{"compound": "intermetallic Ni2Ru", "space_group": "C2/m", "system": "(3 1 0) surface plane", "method": "r2SCAN", "fluorine adsorption energy calculated with the r²SCAN functional [eV]": -0.496}
{"compound": "intermetallic Cu3Sn", "space_group": "Cmcm", "system": "(0 1 0) surface plane", "method": "r2SCAN", "fluorine adsorption energy calculated with the r²SCAN functional [eV]": -0.206}